Simulation summary

DFT (r2SCAN) run on Cr4PtGa17 (F-43m) finished: E_hull = 39 meV per atom, cohesive energy of the solid = 3.22 eV per atom, DOS at the Fermi level = 0.37 per eV per atom, unenhanced Sommerfeld coefficient γ = 19.1 mJ/(mol K²), mass per unit volume = 7.28 g/cm3, ΔH_f (incl. SOC) = -0.137 eV per atom
DFT (r2SCAN) run on Zr3Co3Ga (Cmcm) finished: E_hull = 86 meV per atom, cohesive energy of the solid = 5.19 eV per atom, DOS at the Fermi level = 0.68 per eV per atom, unenhanced Sommerfeld coefficient γ = 11.20 mJ/(mol K²), mass per unit volume = 7.78 g/cm3